First-principles data

1. UB4O8 (C2/c): r2SCAN+U spin splitting between the valence band edges 1.60 eV, fully spin-polarised energy range at the bottom of the conduction band 1.16 eV
2. GaGdGe₂O₇ (P2₁/c): r²SCAN spin splitting between the valence band edges 0.02 eV, fully spin-polarised energy range at the bottom of the conduction band 0.06 eV
3. CeIn2GaCl6 (P21/c): r2SCAN+U spin splitting between the valence band edges 0.68 eV, fully spin-polarised energy range at the bottom of the conduction band 0.72 eV
4. CoF₆NiZn (P3̄1c): r2SCAN+U spin splitting between the valence band edges 0.72 eV, fully spin-polarised energy range at the bottom of the conduction band 0.01 eV
5. F₆NaU (Fm3̄m): r2SCAN+U spin splitting between the valence band edges 2.32 eV, fully spin-polarised energy range at the bottom of the conduction band 0.05 eV
6. CrF₆KRb₂ (I4/m): r2SCAN+U spin splitting between the valence band edges 2.34 eV, fully spin-polarised energy range at the bottom of the conduction band 0.86 eV
7. CrHfO₆V (P4₂nm): r2SCAN+U spin splitting between the valence band edges 0.54 eV, fully spin-polarised energy range at the bottom of the conduction band 0.47 eV
8. CN₂O₂Yb₂ (P3̄m1): r²SCAN spin splitting between the valence band edges 0.25 eV, fully spin-polarised energy range at the bottom of the conduction band 3.56 eV
9. Ca₂O₈PaPu (Cmmm): r²SCAN spin splitting between the valence band edges 0.01 eV, fully spin-polarised energy range at the bottom of the conduction band 0.10 eV
10. F₆FeNiRb (P312): r2SCAN+U spin splitting between the valence band edges 0.16 eV, fully spin-polarised energy range at the bottom of the conduction band 2.00 eV
11. C₈H₈CuN₆O₄ (P2₁/c): r2SCAN+rVV10 spin splitting between the valence band edges 0.66 eV, fully spin-polarised energy range at the bottom of the conduction band 0.10 eV
12. Ca₃Mn₅O₂₄Sr₅Ti₃ (P1): r2SCAN+U spin splitting between the valence band edges 0.02 eV, fully spin-polarised energy range at the bottom of the conduction band 0.00 eV